Calculated properties

| formula | method | interface distance d_int [Å] |
|---|---|---|
| Nb (110)/Si-ended La2SiO5 (010) interface | r2SCAN+rVV10 | 1.62 |